Calculated properties

formula & space group & method & result \\
\hline
tetragonal NbTa8 & I4/mmm & PET-OMat-S (machine-learned potential) & volume of the unit cell (Z = 2) 328.6 Å³ \\
rhombohedral Ti4Mn4Al & R-3 & r2SCAN & volume of the unit cell (hexagonal axes, Z = 6) 793.3 Å³ \\
Ga4Al2P3As3 & Cm & LDA & volume of the unit cell (Z = 2) 504.1 Å³ \\
orthorhombic CaNb2O6 & Pbcn & HSEsol & volume of the unit cell (36 atoms) 440.3 Å³ \\